DD-RSH-CAM predicts that Nbᵢ in Dy1 Nb1 O4 (I4₁/a, #88) (remark: 4f levels left out) has a transition level above valence band (+5/+3) of 3.50 eV, a transition level below conduction band (+5/+3) of 3.12 eV, a transition level above valence band (+3/+2) of 3.94 eV, a transition level below conduction band (+3/+2) of 2.68 eV, a transition level above valence band (+2/+1) of 4.07 eV and a transition level below conduction band (+2/+1) of 2.55 eV.

HSE06 gives S_N in Br3 Li6 N1 (Ibca, #73) (site 8a at 0 0 0) a transition level above valence band (+1/0) of 3.40 eV and a transition level below conduction band (+1/0) of 0.08 eV.

HSE06 predicts that the (Fᵢ + Na_Ca) complex in Ca1 F2 (Fm3̄m, #225) has a transition level above valence band (+1/0) of 0.80 eV, a transition level below conduction band (+1/0) of 8.65 eV, a transition level above valence band (0/-1) of 1.48 eV, a transition level below conduction band (0/-1) of 7.97 eV, a transition level above valence band (-1/-2) of 2.57 eV and a transition level below conduction band (-1/-2) of 6.88 eV.

r²SCAN with HSE06 band edges predicts that Mo on Er's site in ErMoO4F (P21/c) (remark: further charges may be stable; 4f levels left out) has a transition level above valence band (0/-1) of 4.71 eV and a transition level below conduction band (0/-1) of 0.53 eV.

HSE06 gives Cu vacancy in Cu2BeSnS4 (I-42m) a transition level above valence band (0/-1) of 0.08 eV and a transition level below conduction band (0/-1) of 1.07 eV.

HSE06 gives V_O in O5 P1 Ta1 (Pnma, #62) (site 4a at 0 0 0) (remark: further charges may be stable; By its imaginary polar vibration the perfect crystal would distort at 0 K, and these numbers are for the undistorted form) a transition level above valence band (+2/0) of 3.90 eV and a transition level below conduction band (+2/0) of 0.66 eV.

DD-RSH-CAM predicts that Sᵢ in Ag1 P1 S4 Zn1 (Pna2₁, #33) has a transition level above valence band (0/-2) of 3.08 eV and a transition level below conduction band (0/-2) of 0.84 eV.

r²SCAN with HSE06 band edges predicts that Cuᵢ in 2H delafossite CuInO₂ has a transition level above valence band (+1/0) of 1.58 eV and a transition level below conduction band (+1/0) of 0.10 eV.

PBE0 gives V_O in C-type Y₂O₃ a transition level above valence band (+2/+1) of 3.42 eV, a transition level above valence band (+1/0) of 4.56 eV and a transition level above valence band (0/-1) of 5.78 eV.

r²SCAN with HSE06 band edges gives W_Nb in Ba3 Nb2 O9 Zn1 (P3̄m1, #164) (remark: further charges may be stable) a transition level above valence band (+1/0) of 3.64 eV and a transition level below conduction band (+1/0) of 0.71 eV.

HSE06 predicts that interstitial Li in wurtzite BeTe (P63mc) has a transition level above valence band (+1/0) of 2.84 eV and a transition level below conduction band (+1/0) of 0.07 eV.

r²SCAN+rVV10 with HSE06 band edges gives N on S's site in BaTb2S4 (Pnma) (site 4c at 0.08 0.25 0.58) (remark: further charges may be stable; 4f levels left out) a transition level above valence band (+2/-1) of 0.63 eV and a transition level below conduction band (+2/-1) of 1.95 eV.

r²SCAN with HSE06 band edges gives Se_Sb in half-Heusler TmPtSb (remark: 4f levels left out) a transition level above valence band (+1/0) of 0.61 eV and a transition level below conduction band (+1/0) of 0.00 eV.

HSE06 predicts that N_O in La2 O6 Pd1 Zn1 (P2₁/c, #14) (site 4e at 0.26 0.71 0.04) has a transition level above valence band (+1/0) of 1.03 eV, a transition level below conduction band (+1/0) of 1.91 eV, a transition level above valence band (0/-1) of 1.88 eV and a transition level below conduction band (0/-1) of 1.05 eV.

r²SCAN+rVV10 with HSE06 band edges predicts that V_Cd in ordered Cd₀.₅Zn₀.₅Te (R3m, #160) (remark: further charges may be stable) has a transition level above valence band (0/-2) of 0.28 eV and a transition level below conduction band (0/-2) of 1.41 eV.

r²SCAN with HSE06 band edges gives Si_Al in Ag2 Al1 B1 Se4 (I4̄, #82) a transition level above valence band (+1/-1) of 1.73 eV and a transition level below conduction band (+1/-1) of 0.63 eV.

HSE06 predicts that Cr_Al in YAG (Y₃Al₅O₁₂) (Ia3̄d, #230) (site 16a at 0 0 0) has a transition level above valence band (+2/+1) of 0.19 eV, a transition level below conduction band (+2/+1) of 6.12 eV, a transition level above valence band (+1/0) of 1.63 eV, a transition level below conduction band (+1/0) of 4.67 eV, a transition level above valence band (0/-1) of 5.77 eV and a transition level below conduction band (0/-1) of 0.53 eV.

HSE06 predicts that Oᵢ in Fr1 O8 Sc1 Se2 (P3̄, #147) has a transition level above valence band (+2/+1) of 0.24 eV, a transition level below conduction band (+2/+1) of 5.97 eV, a transition level above valence band (+1/0) of 1.29 eV, a transition level below conduction band (+1/0) of 4.93 eV, a transition level above valence band (0/-2) of 4.29 eV and a transition level below conduction band (0/-2) of 1.93 eV.

HSE06 predicts that C_As in As2 Ca1 Zn2 (P3̄m1, #164) has a transition level above valence band (0/-1) of 0.01 eV and a transition level below conduction band (0/-1) of 1.27 eV.

r²SCAN with HSE06 band edges predicts that Nbᵢ in Cu1 Nb1 S3 (Pnma, #62) (remark: further charges may be stable) has a transition level above valence band (+5/+4) of 0.25 eV, a transition level below conduction band (+5/+4) of 0.76 eV, a transition level above valence band (+4/+3) of 0.52 eV and a transition level below conduction band (+4/+3) of 0.49 eV.

HSE06 predicts that Te_Ga in Al1 Ga1 Te3 (Cc, #9) (remark: further charges may be stable) has a transition level above valence band (-1/-2) of 1.35 eV, a transition level below conduction band (-1/-2) of 0.05 eV, a transition level above valence band (-2/-3) of 1.39 eV and a transition level below conduction band (-2/-3) of 0.01 eV.

r2SCAN predicts that the (V_O + N_O) complex in sinoite (Si₂N₂O) (remark: at or just beyond a band edge in HSE06) has a transition level above valence band (-2/-3) of 5.97 eV.

r²SCAN+rVV10 with HSE06 band edges predicts that V_S in beta-GaS (remark: further charges may be stable) has a transition level above valence band (0/-1) of 1.69 eV, a transition level below conduction band (0/-1) of 0.64 eV, a transition level above valence band (-1/-2) of 2.15 eV and a transition level below conduction band (-1/-2) of 0.18 eV.

DD-RSH-CAM predicts that V_S in S3 Sb2 (P1̄, #2) (site 2i at 0.28 0.43 0.61) (remark: further charges may be stable; From another starting structure this defect rearranged the whole cell, so a lower form exists, its energies are upper limits, and its levels may be wrong) has a transition level above valence band (+2/0) of 0.62 eV, a transition level below conduction band (+2/0) of 2.11 eV, a transition level above valence band (0/-2) of 2.67 eV and a transition level below conduction band (0/-2) of 0.06 eV.